With r2SCAN meta-GGA, we obtain for Ag4Bi3InS8 (space group R-3m) an onset of interband transitions of 1.65 eV, a solar absorptance at zero transmittance of 57 %, a T_vis of a 10 nm film of 26 %, a spectral extent of optical hyperbolicity of 0.00 eV and a mean imaginary dielectric constant ε₂ due to interband transitions at wavelengths of 800 to 2500 nm of 0.12.
With r²SCAN+rVV10, we obtain for YInPo2 (space group R-3m) an onset of interband transitions of 1.57 eV, a solar absorptance at zero transmittance of 59 %, a T_vis of a 10 nm film of 28 %, a spectral extent of optical hyperbolicity of 0.00 eV and a mean imaginary dielectric constant ε₂ due to interband transitions at wavelengths of 800 to 2500 nm of 0.14.
With r²SCAN+rVV10, we obtain for W3MoTe2Se2S4 (space group P3m1) an onset of interband transitions of 1.00 eV, a solar absorptance at zero transmittance of 61 %, a T_vis of a 10 nm film of 34 %, a spectral extent of optical hyperbolicity of 0.00 eV and a mean imaginary dielectric constant ε₂ due to interband transitions at wavelengths of 800 to 2500 nm of 1.3.